* GeSiO4 (space group C2221): PBEsol+U cell volume 320.0 Å³, number of formula units Z 4, volume per atom 13.33 Å³
* YCuCoGe$_{2}$ (space group #119): MACE-MPA-0 (machine-learned potential) cell volume 165.2 Å³, number of atoms in the cell 10
* TaCrIr$_{6}$ (space group #123): DFT-HSE06 cell volume 113.9 Å³, number of formula units Z 1
* CrAuTe$_{4}$ (space group #10): DFT-PBEsol cell volume 156.8 Å³, number of atoms in the cell 6
* Mg6Pd2Al (space group P-3m1): r2SCAN+SOC cell volume (9 atoms) 161.9 Å³
* Fe$_{2}$CuCo$_{2}$NiCd$_{2}$ (space group #115): SevenNet-l3i5 (machine-learned potential) (remark: doubtful: it relaxed to a cell whose proportions differ from the given one's by over 8%) cell volume 109.1 Å³, number of formula units Z 1
* CaZrPt$_{2}$Sn (space group #119): r2SCAN+SOC cell volume 220.4 Å³, number of formula units Z 2
* Sc2NbB6 (space group P6/mmm): PET-MAD-S 1.6 (machine-learned potential) cell volume (9 atoms) 86.98 Å³, volume per atom 9.665 Å³
* ordered In$_{0.25}$Ga$_{0.75}$Te (space group #156): PBE+D3(BJ) cell volume 249.7 Å³, number of atoms in the cell 8, volume per atom 31.21 Å³
* SiCN$_{2}$ (space group #31): DFT-r2SCAN cell volume (Z = 2) 71.48 Å³, volume per atom 8.935 Å³
* PtMg$_{2}$ (space group #225): PET-OMat-S (machine-learned potential) cell volume (12 atoms) 248.1 Å³
* Ca$_{6}$MoO$_{8}$ (space group #225): DFT-r2SCAN cell volume 847.8 Å³, number of formula units Z 4
* BiNbO4 (space group P-1): DFT-PBEsol cell volume 323.6 Å³, number of formula units Z 4
* Sr$_{2}$CuO$_{2}$Br$_{2}$ (space group #139): RPBE (remark: it relaxed far from the starting structure) cell volume 360.5 Å³, number of formula units Z 2
* ordered Hf$_{0.25}$Ti$_{0.75}$Si$_{0.75}$Ge$_{0.25}$ (space group #6): rSCAN cell volume (8 atoms) 124.9 Å³
* LaSb$_{3}$Se$_{6}$ (space group #11): r2SCAN+rVV10 cell volume 576.0 Å³, number of atoms in the cell 20, volume per atom 28.80 Å³
* Ca4H7F (space group P-43m): DFT-r2SCAN cell volume (Z = 1) 159.7 Å³, volume per atom 13.31 Å³
* La$_{2}$CdS$_{2}$I$_{4}$ (space group #166): r2SCAN+rVV10 cell volume (hexagonal axes, 27 atoms) 971.2 Å³
* GeTe (space group #62): rVV10 cell volume (8 atoms) 233.1 Å³
* In2C3N6 (space group C2/m): DFT-HSE06 cell volume 256.9 Å³, number of atoms in the cell 22
* CaCoGe$_{3}$ (space group #223): DFT-r2SCAN cell volume (Z = 8) 680.0 Å³
* ilmenite NiTiO3 (space group R-3): revPBE cell volume (hexagonal axes) 313.8 Å³, number of atoms in the cell 30
* CaLiAl (space group #189): DFT-r2SCAN cell volume (Z = 3) 230.3 Å³
* Pb2HfSe4 (space group I4/mmm): PET-MAD-S 1.6 (machine-learned potential) cell volume (Z = 2) 406.0 Å³
* Au$_{3}$ScBr$_{6}$ (space group #149): DFT-r2SCAN cell volume (10 atoms) 297.8 Å³
* In$_{2}$BiSbS$_{4}$ (space group #12): DFT-PBEsol cell volume (16 atoms) 388.0 Å³, volume per atom 24.25 Å³
* Au (space group I4/mmm): DFT-PBEsol cell volume 34.30 Å³, number of atoms in the cell 2
* Na$_{2}$Li$_{2}$OS (space group #160): DFT-PBEsol cell volume (hexagonal axes) 275.2 Å³, number of formula units Z 3
* Re$_{3}$N$_{2}$S$_{3}$ (space group #189): DFT-PBE cell volume (8 atoms) 102.7 Å³, volume per atom 12.83 Å³
* In$_{2}$Ga$_{4}$Te$_{5}$Se (space group #8): rev-vdW-DF2 cell volume 752.2 Å³, number of formula units Z 2
* Nb$_{2}$Ru (space group #164): r2SCAN+rVV10 cell volume 97.38 Å³, number of atoms in the cell 6, volume per atom 16.23 Å³
* 1T-CrTe$_{2}$: DFT (LDA) cell volume 72.75 Å³, number of atoms in the cell 3